{"formula": "hexagonal AsRuZr", "xc": "r²SCAN", "volume-normalized absorption cross section of a small nanosphere in water (400–700 nm) [μm²/μm³]": 11, "volume-normalized absorption cross section of a small nanosphere in water (700–1350 nm) [μm²/μm³]": 4.1}
{"formula": "RbPa2Br8", "sg": "P-1", "xc": "r2SCAN+rVV10", "closest Pa–Br contact distance [Å]": 2.76, "closest Rb–Br contact distance [Å]": 3.42}
{"formula": "Au7Pd3", "sg": "No. 12", "xc": "the RPA on formation and cohesion (on r2SCAN's orbitals)", "RPA atomization energy per atom [eV atom⁻¹]": 3.46, "formation energy E_f at the RPA level [eV atom⁻¹]": -0.09}
{"formula": "Ca3Hf4O12Sr", "sg": "No. 6", "case": "nitrogen at the oxygen position (N_O), site 2c at 0.69 0.31 0.66", "xc": "r2SCAN with HSE06 band edges", "remark": "further charges may be stable", "ZPL energy for electron capture by the 0 charge state [eV]": 3.81, "E_rel (e⁻ capture at q = 0) [eV]": 1.27, "⟨ħω⟩ (e⁻ capture, initial q = 0) [meV]": 52, "lower limit of the Huang-Rhys parameter for electron capture at q = 0": 24.5, "luminescence band maximum for radiative capture of an electron by the defect with charge 0 [eV]": 2.54}
{"formula": "CFLa2", "sg": "No. 166", "xc": "r²SCAN", "average Bader volume of La [Å³]": 22.9, "average Bader volume of C [Å³]": 19.0, "average Bader volume of F [Å³]": 13.7}
{"formula": "Bi2PdSn6", "sg": "No. 157", "case": "lead at the bismuth position (Pb_Bi), 1 in 6", "xc": "HSE06", "N(E) within ~0.4 eV of EF [states/eV per atom]": 0.377}
{"formula": "B7RuY3", "sg": "No. 63", "xc": "r²SCAN", "interband imaginary permittivity ε″ at 0.5 eV": 13, "interband imaginary permittivity ε″ at 0.75 eV": 24, "interband imaginary permittivity ε″ at 1 eV": 22, "interband imaginary permittivity ε″ at 1.25 eV": 13, "interband imaginary permittivity ε″ at 1.5 eV": 17, "interband imaginary permittivity ε″ at 2 eV": 12}
{"formula": "Cu4Zn3Al2", "sg": "P-3m1", "xc": "r²SCAN", "average Bader charge of Cu [e]": -0.73, "average Bader charge of Zn [e]": 0.02, "average Bader charge of Al [e]": 1.42}